Simulation summary

With r2SCAN+U, we obtain for CrP2O6 [C2/c] a mean electron mass of 2.70 m_e. With r²SCAN, we obtain for Gd2PuO6 [Immm] a mean electron mass of 2.30 m_e. With r²SCAN, we obtain for ordered Mg0.25Cd0.25Hg0.25Zn0.25O [Cm] (remark: doubtful: the gap is so narrow that the bands may be inverted) a mean electron mass of 0.09 m_e. With HSE06, we obtain for sodium niobate (NaNbO3) [P4mm] (remark: doubtful) a mean electron mass of 0.43 m_e. Calculations on InI [Cmcm] with r2SCAN+rVV10 yield a mean electron mass of 0.25 m_e. Calculations on Rb2NaUBr6 [P21/c] with r2SCAN+U yield a mean electron mass of 50.00 m_e. With r2SCAN+rVV10, we obtain for C14H12BrN5O2 [P-1] a mean electron mass of 7.20 m_e. With r2SCAN+D4, we obtain for SrCaNBr [P63mc] a mean electron mass of 0.71 m_e. Calculations on tungsten disulfide (WS2) [P-6m2] (at a pressure of 1.5 GPa) with LDA+SOC yield a mean electron mass of 0.52 m_e. With r²SCAN, we obtain for Zr2SnS2Se4 [P3m1] a mean electron mass of 0.48 m_e. With HSE06, we obtain for MgSc2SiO6 [R-3] a mean electron mass of 1.60 m_e. With r2SCAN+rVV10, we obtain for CsCd2Cl5 [Cmcm] a mean electron mass of 0.48 m_e. With WC, we obtain for aluminum tetraoxycarbide (Al4CO4) [Cmc21] (strained +6.75% in shear between [010] and [100]) a mean electron mass of 0.38 m_e. With PBEsol+D3, we obtain for MgGaAlSe3Te [P1] a mean electron mass of 0.20 m_e. With r²SCAN, we obtain for BaCaZnS3 [Cmcm] a mean electron mass of 0.48 m_e. With r2SCAN+rVV10, we obtain for C5H9CuNO5 [P-1] a mean electron mass of 26.00 m_e. Calculations on ordered CsBa0.5Sr0.5Br3 [P21/c] with r2SCAN+rVV10 yield a mean electron mass of 0.37 m_e. With MGGAC, we obtain for ordered RbNaSe0.5Te0.5 [P4mm] a mean electron mass of 0.30 m_e. Calculations on KSnSeS2 [P1] with PBEsol yield a mean electron mass of 0.60 m_e.